r²SCAN gives SrSmAl4 in F-43m, No. 216 a volume of the conventional unit cell of 525.6 Å³, a number of formula units Z of 4 and a volume per atom of 21.90 Å³. r²SCAN predicts that CaCuNiTe3 in P3, No. 143 has a volume of the unit cell (Z = 11) of 1697 Å³ and a volume per atom of 25.71 Å³. GGA-PBE predicts that Zr4C3N in Pm-3m, No. 221 has a volume of the unit cell of 102.9 Å³ and a number of formula units Z of 1. SevenNet-l3i5 (machine-learned potential) gives MgCdS2 in Pmc21, No. 26 a unit-cell volume of 196.8 Å³ and a number of atoms in the cell of 8. HSEsol predicts that La3In4Ge2 in C2/m, No. 12 has a unit cell volume of 479.4 Å³, a number of formula units Z of 2 and a volume per atom of 26.64 Å³. r2SCAN+SOC gives BaRh2GeAs in Fmm2, No. 42 a volume of the unit cell of 432.6 Å³ and a number of atoms in the cell of 20. PET-OMAD-S (machine-learned potential) gives In4AlGaP4As2 in Cm, No. 8 a volume of the conventional unit cell of 587.0 Å³ and a number of formula units Z of 2. GGA-PBEsol gives Ag2Hg2TiS4 in I-42m, No. 121 a volume of the unit cell of 386.0 Å³, a number of formula units Z of 2 and a volume per atom of 21.45 Å³. MACE-MPA-0 (machine-learned potential) gives In6AlN6Sb in R3m a cell volume (hexagonal axes, 42 atoms) of 766.5 Å³ and a volume per atom of 18.25 Å³. r2SCAN+rVV10 gives CsK4Zr8W52Bi8 in P4/mmm, No. 123 a volume of the conventional unit cell (73 atoms) of 1683 Å³. GGA-PBE predicts that double perovskite Ba2CoWO6 has a volume of the conventional unit cell (Z = 4) of 542.0 Å³. GGA-PBE gives Dy5V3C in Cmcm, No. 63 a volume of the conventional unit cell of 851.4 Å³ and a number of atoms in the cell of 36. MACE-MPA-0 (machine-learned potential) gives HfZrSn2Se8 in I-4m2, No. 119 a unit-cell volume of 681.9 Å³, a number of atoms in the cell of 24 and a volume per atom of 28.41 Å³. r²SCAN predicts that BaSn2PAs in P4mm, No. 99 has a unit-cell volume of 170.5 Å³, a number of atoms in the cell of 5 and a volume per atom of 34.11 Å³. HSE06 predicts that Au4CuGaAs in P4/mmm, No. 123 (remark: doubtful: it relaxed to a cell whose proportions differ from the given one's by over 8%) has a unit cell volume (Z = 1) of 123.7 Å³ and a volume per atom of 17.67 Å³. revTPSS gives C15 NdIr2 a unit-cell volume (Z = 8) of 438.0 Å³. r²SCAN gives NiO in R3m, No. 160 a unit cell volume (hexagonal axes, Z = 9) of 198.8 Å³. GGA-PBEsol predicts that SnSi2S5O in P1, No. 1 has a unit-cell volume of 196.3 Å³, a number of formula units Z of 1 and a volume per atom of 21.81 Å³. optB88-vdW predicts that AcScTeO6 in P312 has a conventional cell volume (9 atoms) of 134.4 Å³. r²SCAN gives ZrCoSi in P4/nmm, No. 129 a unit cell volume (Z = 2) of 89.39 Å³ and a volume per atom of 14.90 Å³. r²SCAN gives Ca2MgIn3Zn4 in C222 a unit-cell volume of 444.1 Å³ and a number of atoms in the cell of 20. GFN1-xTB (tight binding) predicts that α-Sn has a cell volume (8 atoms) of 275.4 Å³. r²SCAN gives Y2Cu2O2SeS in Imma a unit cell volume of 504.8 Å³ and a number of formula units Z of 4. r²SCAN predicts that BiCm3O7 in Cmcm has a volume of the unit cell of 657.4 Å³ and a number of atoms in the cell of 44.